First-principles data

When C₁₈H₁₄O₄S₃ in P2₁ is calculated with r2SCAN+rVV10, the electron density of states mass is 10 m_e, the effective density of conduction states at 300 K is 8.5e+20 per cm³, the distance to the next conduction band is 0.00 eV, the hole density of states mass is 15 m_e, the effective density of valence states at 300 K is 1.5e+21 per cm³ and the distance to the next valence band is 0.00 eV. When La2TiO5 in Cmcm is calculated with HSE06+BSE (remark: doubtful), the binding energy of the lowest direct exciton is 0.764 eV, the energy of the lowest bright exciton is 3.952 eV and the refractive index at 589 nm with excitons is 2.175. We ran SOGGA on HfNi₃ in Pm3̄m and found that its lowest optical phonon at the zone centre (negative if imaginary) is 153.1 cm⁻¹. We ran r2SCAN+rVV10 with HSE06 band edges on Pm substituting for Pd (Pm_{Pd}) in BaPdS₂ in Cmcm (at the defect's most favorable μ limit) (remark: further charges may be stable) and found that its formation energy with Fermi level in mid gap is 1.79 eV. We ran DFT-r2SCAN on a neutral Te-on-Sr antisite (Te_{Sr}) (next to 2 Bi and 4 Te) in Sr₄BiTe₃ in Pm3̄m (32-atom supercell) and found that its density of states within about 0.4 eV of the Fermi level is 0.452 states/eV per atom. When AgCoS₂ in R3̄m is calculated with r2SCAN shifted to the HSE06 gap, the refractive index at long wavelengths is 3.13, the electronic permittivity is 9.81, the refractive index at 589 nm is 3.62, the birefringence at long wavelengths is 0.036, the birefringence at 589 nm is 0.023 and the onset of direct absorption at 1 per μm is 2.50 eV. When InCrTaO6 in P42nm is calculated with r2SCAN+U, the effective density of valence states at 300 K is 1.1e+20 per cm³, the distance to the next valence band of its spin is 0.00 eV and the distance to the valence top of the other spin is 0.31 eV. We ran DFT (LDA) on Ta₇Ni in Im3̄m and found that its density of states within about 0.2 eV of the Fermi level is 1.005 states/eV per atom.